Simulation summary

HSE06 run on KPO3 (Pnma) finished: net moment = 0.00 μB/formula unit
r2SCAN run on MgLa2Co2 (Cmmm) (remark: other calculations of this phase find no net moment) finished: net magnetic moment = 1.95 μB/formula unit
r2SCAN run on BaNi4Ge4 (I4/m) finished: net moment per formula unit = 0.00 μB
r2SCAN run on Mn3Pt (Pm-3m) finished: magnetic moment per formula unit = 10.66 μB
r2SCAN0 run on CdCl2-type NiCl2 (remark: other calculations of this phase find no net moment) finished: total spin moment = 2.00 μB/formula unit
r2SCAN run on antiperovskite Li3SeF finished: M_tot per f.u. = 0.00 μB
LDA run on CaFe2B2 (I4/mmm) finished: total magnetic moment = 0.00 μB per formula unit
r2SCAN+U run on Dy2NiReO6 (P21/c) (remark: 4f moments left out) finished: total spin moment = 1.0 μB per formula unit
r2SCAN run on SrRe3OsSi2 (Amm2) finished: magnetic moment per formula unit = 0.00 μB
r2SCAN run on AuCd3 (Pm-3m) finished: total magnetic moment = 0.00 μB/formula unit
PBEsol run on Ag2MnSi (Fm-3m) (remark: another spin order may be lower) finished: magnetic moment = 4.08 μB/formula unit
PBE run on CoPdNi2 (C2/m) (remark: another spin order may be lower) finished: magnetic moment per formula unit = 3.47 μB
r2SCAN run on turquoise (CuAl6(PO4)4(OH)8·4H2O) finished: total magnetic moment = 1.00 μB per formula unit
r2SCAN+rVV10 run on KCl3 (Pa-3) finished: total magnetic moment = 0.00 μB/formula unit
r2SCAN run on CoPt2Ni (Pmmm) finished: magnetic moment = 3.68 μB/formula unit
r2SCAN run on LaTh31 (Pm-3m) finished: magnetic moment = 0.00 μB/formula unit